Simulation summary

r2SCAN predicts that Cu9O20P4H2 (P-1, triclinic) has a mean electron effective mass of 16.00 electron masses.

r2SCAN gives Al2MnTi (P4/mmm, tetragonal) a net magnetic moment of 0.8 μB per atom.